Calculated properties

compound; space group; method; result
NdNi2Al3; P6/mmm; r²SCAN; "mean vibrational wavenumber of the Nd sublattice 114 cm^-1; mean vibrational wavenumber of the Ni sublattice 143 cm^-1; mean vibrational wavenumber of the Al sublattice 274 cm^-1"
MnFe3O5; Cmcm; r2SCAN+U; "mean vibrational wavenumber of the Mn sublattice 173 cm^-1; mean vibrational wavenumber of the Fe sublattice 229 cm^-1; mean vibrational wavenumber of the O sublattice 405 cm^-1"
Sm3WO6(BO3); P6_3; r²SCAN; "mean vibrational wavenumber of the Sm sublattice 139 cm^-1; mean vibrational wavenumber of the W sublattice 201 cm^-1; mean vibrational wavenumber of the B sublattice 915 cm^-1; mean vibrational wavenumber of the O sublattice 460 cm^-1"
LiLa2VO6; P-1; r²SCAN; "mean vibrational wavenumber of the Li sublattice 418 cm^-1; mean vibrational wavenumber of the La sublattice 138 cm^-1; mean vibrational wavenumber of the V sublattice 416 cm^-1; mean vibrational wavenumber of the O sublattice 403 cm^-1"
Cr4OF11; C2; r2SCAN+U; "mean vibrational wavenumber of the Cr sublattice 335 cm^-1; mean vibrational wavenumber of the O sublattice 388 cm^-1; mean vibrational wavenumber of the F sublattice 335 cm^-1"
Sr5Sn2As6; Pbam; r2SCAN+rVV10; "mean vibrational wavenumber of the Sr sublattice 109 cm^-1; mean vibrational wavenumber of the Sn sublattice 132 cm^-1; mean vibrational wavenumber of the As sublattice 138 cm^-1"
B2 FeCo; Pm-3m; r²SCAN; "mean vibrational wavenumber of the Fe sublattice 237 cm^-1; mean vibrational wavenumber of the Co sublattice 232 cm^-1"
BaSrAgBi; F-43m; r2SCAN+rVV10; "mean vibrational wavenumber of the Ba sublattice 79 cm^-1; mean vibrational wavenumber of the Sr sublattice 87 cm^-1; mean vibrational wavenumber of the Ag sublattice 49 cm^-1; mean vibrational wavenumber of the Bi sublattice 65 cm^-1"
8H-SiC; -; r²SCAN; "mean vibrational wavenumber of the Si sublattice 470 cm^-1; mean vibrational wavenumber of the C sublattice 735 cm^-1"
AgAuAl2Te4; I-4; r2SCAN+rVV10; "mean vibrational wavenumber of the Ag sublattice 82 cm^-1; mean vibrational wavenumber of the Au sublattice 50 cm^-1; mean vibrational wavenumber of the Al sublattice 278 cm^-1; mean vibrational wavenumber of the Te sublattice 113 cm^-1"
BaFe(SeO4)2; P-1; r2SCAN+U; "mean vibrational wavenumber of the Ba sublattice 81 cm^-1; mean vibrational wavenumber of the Fe sublattice 195 cm^-1; mean vibrational wavenumber of the Se sublattice 335 cm^-1; mean vibrational wavenumber of the O sublattice 438 cm^-1"
PdSeO3; C2/m; r2SCAN+rVV10; "mean vibrational wavenumber of the Pd sublattice 189 cm^-1; mean vibrational wavenumber of the Se sublattice 255 cm^-1; mean vibrational wavenumber of the O sublattice 454 cm^-1"